Simulation summary

crystal & space group & system & method & result \\
\hline
orthorhombic TaRhCoPt & Pmmm & - & r2SCAN & magnetic moment 0.23 μB per atom \\
Na4CeHo3S8 & R-3m & - & r2SCAN & distance to the next valence band of its spin 2.06 eV; distance to the valence top of the other spin 2.04 eV \\
single-layer HfS$_{2}$ on a TaC(100) electrode & - & - & r2SCAN+rVV10 & unrelaxed work of separation 1.07 J/m²; spacing 2.71 Å; work function of the contact 3.68 eV; change of vacuum level on adding the sheet 1.34 eV \\
FeCoP & P-62m & - & r2SCAN & interband ε2 (3 eV) 17; interband ε2 (5 eV) 8.1 \\
tetragonal Sr$_{3}$Te$_{2}$S & I4/mmm & N$_{S}$ & r2SCAN+rVV10 with HSE06 band edges & transition level above valence band (+3/+2) 0.04 eV; transition level below conduction band (+3/+2) 2.47 eV; transition level above valence band (0/-1) 0.99 eV; transition level below conduction band (0/-1) 1.51 eV \\
Mg3Cr2O8 & C2221 & - & r2SCAN+U & effective density of valence states at 300 K 1.4e+21 per cm³; distance to the next valence band of its spin 0.00 eV; distance to the valence top of the other spin 1.94 eV \\
Fe4CuAl5 & P4/mmm & - & PBEsol & density of states within about 0.2 eV of the Fermi level 0.900 states/eV per atom; spin polarisation near the Fermi level -51.24 %; largest spin moment on one atom 0.782 μB; magnetocrystalline anisotropy (positive for an easy axis) 0.009 meV/atom; magnetocrystalline anisotropy per volume (positive for an easy axis) 0.129 MJ/m³; orbital moment of the most magnetic element 0.031 μB \\
rhombohedral Sc$_{3}$Ga$_{2}$Al$_{2}$N$_{7}$ & R3m & under uniaxial strain of +2.4% in the [11$\bar{2}$0] direction & PBEsol & hole mass (harmonic mean over directions) 0.538 m_e; energy relative to the unstrained cell 6.382 meV/atom; uniaxial stress, positive in tension 8.457 GPa \\
Zr2Pd3Au & P4mm & - & r2SCAN & states at the Fermi level per eV per atom of its element (Zr 4d) 0.44; states at the Fermi level per eV per atom of its element (Pd 4d) 0.076; states at the Fermi level per eV per atom of its element (Au 5d) 0.031 \\
TiMo2Si & P42/mmc & (211) surface & r2SCAN & surface energy 2.62 J/m² \\
tetragonal EuCuSF & P4/nmm & - & HSE06 & calculated least direct gap 2.19 eV \\
trigonal Na$_{2}$ThAs$_{2}$ & P$\bar{3}$m1 & +2.4% equibiaxial strain in (11$\bar{2}$0) & vdW-DF-cx & energy relative to the unstrained cell 7.516 meV/atom; mean in-plane stress, positive in tension 1.846 GPa \\